ordered Mg<sub>0.5</sub>Hg<sub>0.5</sub>Te [P3m1, no. 156] was studied in WC, where its hole effective mass m<sub>h</sub>* harmonically averaged over directions equals 0.128 m_0.